{"compound": "triclinic C14H10CuN4O6S2", "space_group": "P-1", "method": "r²SCAN+rVV10", "closest N–S contact distance [angstrom]": 1.70, "closest Cu–O contact distance [angstrom]": 1.94}
{"compound": "C4H5N3O2", "space_group": "P21/c", "method": "r²SCAN+rVV10", "closest H–N contact distance [angstrom]": 1.05, "closest C–H contact distance [angstrom]": 1.08, "closest C–O contact distance [angstrom]": 1.22, "closest C–N contact distance [angstrom]": 1.32}
{"compound": "orthorhombic In2Ga7Sn", "space_group": "Cmmm", "method": "r2SCAN", "first-neighbor distance r(Ga–Ga) [angstrom]": 2.72, "closest In–Ga contact distance [angstrom]": 2.79, "closest Ga–Sn contact distance [angstrom]": 3.01}
{"compound": "AuSbBr4", "space_group": "C2/c", "method": "r²SCAN+rVV10", "closest Au–Br contact distance [angstrom]": 2.40, "closest Sb–Br contact distance [angstrom]": 2.82}
{"compound": "monoclinic Y3Ti3O8Se2", "space_group": "P21/m", "method": "r²SCAN+U", "closest Ti–O contact distance [angstrom]": 1.80, "closest Y–O contact distance [angstrom]": 2.24, "closest Y–Se contact distance [angstrom]": 2.93}
{"compound": "orthorhombic Cs2AgVS4", "space_group": "Fddd", "method": "r²SCAN+rVV10", "closest V–S contact distance [angstrom]": 2.17, "closest Ag–S contact distance [angstrom]": 2.50, "closest Cs–S contact distance [angstrom]": 3.46}
{"compound": "orthorhombic AcNiSn2", "space_group": "Cmcm", "method": "r2SCAN", "closest Ni–Sn contact distance [angstrom]": 2.53, "closest Ac–Sn contact distance [angstrom]": 3.48}
{"compound": "Fe4Rh", "space_group": "I4/mmm", "method": "r2SCAN", "first-neighbor distance r(Fe–Fe) [angstrom]": 2.49, "closest Fe–Rh contact distance [angstrom]": 2.57}
{"compound": "monoclinic Ga2Te2IBr", "space_group": "Cm", "method": "r²SCAN+rVV10", "closest Ga–Br contact distance [angstrom]": 2.31, "closest Ga–I contact distance [angstrom]": 2.51, "closest Ga–Te contact distance [angstrom]": 2.65}
{"compound": "tetragonal Ca2Ag4ZnGa3", "space_group": "P-4m2", "method": "r2SCAN", "closest Ag–Ga contact distance [angstrom]": 2.54, "closest Ag–Zn contact distance [angstrom]": 2.63, "closest Ca–Ga contact distance [angstrom]": 3.26}
{"compound": "orthorhombic Sr2Sn", "space_group": "Pnma", "method": "r2SCAN", "closest Sr–Sn contact distance [angstrom]": 3.33}
{"compound": "tetragonal Sr5Zn3", "space_group": "P4/mmm", "method": "r2SCAN", "closest Sr–Zn contact distance [angstrom]": 3.33}
{"compound": "K2SrP4O12", "space_group": "I-4", "method": "r2SCAN", "closest P–O contact distance [angstrom]": 1.48, "closest Sr–O contact distance [angstrom]": 2.50, "closest K–O contact distance [angstrom]": 2.78}
{"compound": "TlSe-type TlInS2", "space_group": "I4/mcm", "method": "r²SCAN+rVV10", "closest In–S contact distance [angstrom]": 2.50, "first-neighbor distance r(Tl–Tl) [angstrom]": 3.33}
{"compound": "monoclinic Ag7Zn3", "space_group": "C2/m", "method": "r2SCAN", "closest Ag–Zn contact distance [angstrom]": 2.74}
{"compound": "Sr2SiO4", "space_group": "P21/m", "method": "r2SCAN", "closest Si–O contact distance [angstrom]": 1.62, "closest Sr–O contact distance [angstrom]": 2.46}
{"compound": "monoclinic RbKTl2I4", "space_group": "P2/m", "method": "r²SCAN+rVV10", "closest Tl–I contact distance [angstrom]": 3.48, "closest K–I contact distance [angstrom]": 3.53, "closest Rb–I contact distance [angstrom]": 3.58}
{"compound": "orthorhombic NiInGaO4", "space_group": "Imma", "method": "r²SCAN+U", "closest Ga–O contact distance [angstrom]": 1.88, "closest Ni–O contact distance [angstrom]": 2.08, "closest In–O contact distance [angstrom]": 2.15}
{"compound": "Cd2(C4O4)(OH)2", "space_group": "Pbca", "method": "r²SCAN+rVV10", "closest H–O contact distance [angstrom]": 0.97, "closest C–O contact distance [angstrom]": 1.25, "closest Cd–O contact distance [angstrom]": 2.22}
{"compound": "Y2MnSi2", "space_group": "C2/m", "method": "r2SCAN", "first-neighbor distance r(Si–Si) [angstrom]": 2.44, "closest Mn–Si contact distance [angstrom]": 2.48, "closest Y–Si contact distance [angstrom]": 2.94}
{"compound": "Rb2AgHg", "space_group": "P21/m", "method": "r2SCAN", "closest Ag–Hg contact distance [angstrom]": 2.87, "closest Rb–Ag contact distance [angstrom]": 3.65}
{"compound": "monoclinic AuMo6Te6", "space_group": "C2", "method": "r²SCAN+rVV10", "first-neighbor distance r(Mo–Mo) [angstrom]": 2.63, "closest Au–Te contact distance [angstrom]": 2.74, "closest Mo–Te contact distance [angstrom]": 2.77}
{"compound": "hexagonal Mg2Al", "space_group": "P-62m", "method": "r2SCAN", "closest Mg–Al contact distance [angstrom]": 2.87}
{"compound": "tetragonal Zr3VPt12", "space_group": "P4/mmm", "method": "r2SCAN", "first-neighbor distance r(Pt–Pt) [angstrom]": 2.78, "closest V–Pt contact distance [angstrom]": 2.78, "closest Zr–Pt contact distance [angstrom]": 2.82}
{"compound": "TiRhPt3", "space_group": "C2/m", "method": "r2SCAN", "closest Ti–Rh contact distance [angstrom]": 2.61, "closest Ti–Pt contact distance [angstrom]": 2.68, "closest Rh–Pt contact distance [angstrom]": 2.70, "first-neighbor distance r(Pt–Pt) [angstrom]": 2.71}
{"compound": "monoclinic Ba2Sb3", "space_group": "P21/c", "method": "r²SCAN+rVV10", "first-neighbor distance r(Sb–Sb) [angstrom]": 2.86, "closest Ba–Sb contact distance [angstrom]": 3.47}
{"compound": "monoclinic Bi2CuTiO6", "space_group": "P21/c", "method": "r2SCAN", "closest Ti–O contact distance [angstrom]": 1.95, "closest Cu–O contact distance [angstrom]": 1.97, "closest Bi–O contact distance [angstrom]": 2.23}
{"compound": "monoclinic PdAu6Zn2", "space_group": "C2/m", "method": "r2SCAN", "closest Pd–Zn contact distance [angstrom]": 2.69, "closest Au–Zn contact distance [angstrom]": 2.71, "closest Pd–Au contact distance [angstrom]": 2.81}
{"compound": "KTl3Zn2F8", "space_group": "P-3m1", "method": "r2SCAN", "closest Zn–F contact distance [angstrom]": 1.89, "closest Tl–F contact distance [angstrom]": 2.37, "closest K–F contact distance [angstrom]": 2.55}
{"compound": "orthorhombic CaLaTi2O6", "space_group": "Pmn21", "method": "r2SCAN", "closest Ti–O contact distance [angstrom]": 1.98, "closest Ca–O contact distance [angstrom]": 2.39, "closest La–O contact distance [angstrom]": 2.43}
{"compound": "cubic Th7Pb", "space_group": "Fm-3m", "method": "r2SCAN", "closest Th–Pb contact distance [angstrom]": 3.53, "first-neighbor distance r(Th–Th) [angstrom]": 3.53}
{"compound": "Li2SbPO2F6", "space_group": "P1", "method": "r2SCAN", "closest P–O contact distance [angstrom]": 1.48, "closest P–F contact distance [angstrom]": 1.54, "closest Li–F contact distance [angstrom]": 1.80, "closest Sb–F contact distance [angstrom]": 1.93}